Calculated properties

Calculations on interstitial H in BaZrO3 (R-3c) with HSE06 hybrid DFT yield an ε(+/−) − E$_{v}$ of 3.98 eV and an E$_{c}$ − ε(+/−) of 0.72 eV.
With r2SCAN with HSE06 band edges, we obtain for a Li-on-Be substitution in ordered BeSn$_{0.5}$Si$_{0.5}$As$_{2}$ (I$\bar{4}$, tetragonal) (site 2c at 0 0.5 0.25) an ε(0/−) − E$_{v}$ of 0.03 eV and an E$_{c}$ − ε(0/−) of 1.28 eV.
With r2SCAN with HSE06 band edges, we obtain for a Li-on-Zn substitution in RbZn$_{4}$(BO$_{3}$)$_{3}$ (P2/c, monoclinic) (site 4g at 0.49 0.15 0.12) (remark: further charges may be stable) an ε(0/−) − E$_{v}$ of 1.53 eV and an E$_{c}$ − ε(0/−) of 3.24 eV.
With r2SCAN+rVV10 with HSE06 band edges, we obtain for a Cl vacancy in antifluorite potassium hexachloroplatinate an ε(+/0) − E$_{v}$ of 1.16 eV, an E$_{c}$ − ε(+/0) of 1.91 eV, an ε(0/−) − E$_{v}$ of 2.84 eV and an E$_{c}$ − ε(0/−) of 0.23 eV.